Computed values

Crystal; Space group; System; Functional; Remark; Result
CdErCsTe3; Cmcm, no. 63; point defect Cs_Cd; r2SCAN+rVV10 with HSE06 band edges; -; "no. of unpaired electrons for defect charge +1 0.00; no. of unpaired electrons for defect charge 0 1; no. of unpaired electrons for defect charge -1 0.00"
defect chalcopyrite Ga2ZnSe4; -; point defect Zn_Ga, site 2b at 0 0 0.5; r2SCAN with HSE06 band edges; further charges may be stable; "no. of unpaired electrons for defect charge 0 1; no. of unpaired electrons for defect charge -1 0.00"
W2La2O9; P-1, no. 2; point defect Va_W, site 2i at 0.22 0.94 0.27; r2SCAN with HSE06 band edges; -; "no. of unpaired electrons for defect charge +1 1; no. of unpaired electrons for defect charge -1 1; no. of unpaired electrons for defect charge -2 2; no. of unpaired electrons for defect charge -3 1; no. of unpaired electrons for defect charge -4 0.00; no. of unpaired electrons for defect charge -6 0.00"
TaYSr2O6; P21/c, no. 14; point defect Ni_Ta; r2SCAN with HSE06 band edges; further charges may be stable; "no. of unpaired electrons for defect charge +2 1; no. of unpaired electrons for defect charge 0 1; no. of unpaired electrons for defect charge -1 0.00; no. of unpaired electrons for defect charge -2 1; no. of unpaired electrons for defect charge -3 2"
HfBa2O4; I4/mmm, no. 139; point defect Ba_i; r2SCAN with HSE06 band edges; -; "no. of unpaired electrons for defect charge +2 0.00; no. of unpaired electrons for defect charge +1 1; no. of unpaired electrons for defect charge 0 0.00"
Mo4Y2O15; P21/c, no. 14; point defect Nb_Mo, site 4e at 0.12 0.1 0.16; r2SCAN with HSE06 band edges; further charges may be stable; "no. of unpaired electrons for defect charge +2 1; no. of unpaired electrons for defect charge +1 0.00; no. of unpaired electrons for defect charge -1 0.00"
Ba2TmNbO6; Fm-3m; O vacancy; r2SCAN with HSE06 band edges; further charges may be stable; "no. of unpaired electrons for defect charge +2 0.00; no. of unpaired electrons for defect charge +1 1; no. of unpaired electrons for defect charge 0 0.00"
Ag2CdSiTe4; I-42m; Cd vacancy; r2SCAN+rVV10 with HSE06 band edges; further charges may be stable; "no. of unpaired electrons for defect charge -1 1; no. of unpaired electrons for defect charge -2 0.00"